DFT results

With r²SCAN, we obtain for tetragonal Ti3MoGa2 (P4/mmm) a cell volume (6 atoms) of 94.40 Å³.

Calculations on monoclinic Ca2TcSiO6 (P2_1/c) with HSE yield a unit-cell volume (Z = 2) of 206.6 Å³.

With rev-vdW-DF2, we obtain for orthorhombic Al2B2N3P (Pmm2) a volume of the conventional unit cell (8 atoms) of 100.4 Å³.

Calculations on monoclinic In7GaSe5S3 (Pm) with rVV10 yield a conventional cell volume of 460.9 Å³ and a number of atoms in the cell of 16.

With GGA-PBEsol, we obtain for monoclinic MgZnS2 (Cm) a volume of the conventional unit cell of 333.4 Å³, a number of formula units Z of 4 and a volume per atom of 20.84 Å³.

With r²SCAN+U, we obtain for monoclinic K3Fe2(PO4)3 (C2/c) a conventional cell volume of 2274 Å³, a number of formula units Z of 8 and a volume per atom of 14.21 Å³.

With r²SCAN, we obtain for orthorhombic HfZr3C2N2 (Cmmm) a volume of the conventional unit cell of 198.7 Å³, a number of atoms in the cell of 16 and a volume per atom of 12.42 Å³.

With GGA-PBEsol, we obtain for tetragonal MgTaRu2 (P4/mmm) a volume of the unit cell of 60.45 Å³ and a number of formula units Z of 1.

With r²SCAN, we obtain for rhombohedral LaNi2In (R-3m) a unit cell volume (hexagonal axes, Z = 3) of 241.6 Å³ and a volume per atom of 20.14 Å³.

With MS1, we obtain for orthorhombic Mg2SiO4 (Cmc2_1) a unit cell volume (28 atoms) of 245.0 Å³.

Calculations on hexagonal SiO2 (P6_222) with r²SCAN yield a unit cell volume of 123.0 Å³ and a number of formula units Z of 3.

Calculations on orthorhombic Hf2Nb2CN2 (Imm2) with r²SCAN yield a volume of the unit cell of 180.0 Å³ and a number of formula units Z of 2.

Calculations on tetragonal Ti7As (I4/mmm) with GFN1-xTB (tight binding) yield a conventional cell volume (16 atoms) of 278.3 Å³.

Calculations on trigonal RaAlSiH (P3m1) with PET-MAD-S 1.6 (machine-learned potential) yield a conventional cell volume of 93.17 Å³ and a number of atoms in the cell of 4.

Calculations on CaCuSi2 (Cmcm) with r²SCAN yield a cell volume V (Z = 4) of 278.7 Å³.

Calculations on tetragonal CuHg2GaSe4 (I-42m) with r²SCAN yield a volume of the conventional unit cell (Z = 2) of 407.3 Å³ and a volume per atom of 25.46 Å³.

With r²SCAN, we obtain for BaPt2ZnGa (I-4m2) a unit cell volume (Z = 2) of 211.0 Å³ and a volume per atom of 21.10 Å³.

Calculations on cubic Fe (Fm-3m) with GGA-PBEsol (remark: doubtful) yield a cell volume of 39.48 Å³ and a number of atoms in the cell of 4.

With PET-OMAD-S (machine-learned potential), we obtain for Ca2Pt2Cd (Immm) a unit cell volume of 217.3 Å³ and a number of formula units Z of 2.

Calculations on Cd4PbS5 (R3m) with PET-MAD-S 1.6 (machine-learned potential) yield a cell volume (hexagonal axes) of 811.7 Å³, a number of formula units Z of 3 and a volume per atom of 27.06 Å³.

Calculations on hexagonal V3Cu4 (P6/mmm) with HISS yield a cell volume V of 88.36 Å³, a number of formula units Z of 1 and a volume per atom of 12.62 Å³.

With r²SCAN+SOC, we obtain for cubic Ta4Pt4Al3In (P-43m) a cell volume of 224.5 Å³ and a number of formula units Z of 1.

Calculations on triclinic SnGe2C3Si2 (P1) with SevenNet-0 (machine-learned potential) yield a unit-cell volume (8 atoms) of 114.1 Å³.

Calculations on cubic Sc3MgO (Pm-3m) with r²SCAN+D3(BJ) yield a conventional cell volume (5 atoms) of 88.34 Å³.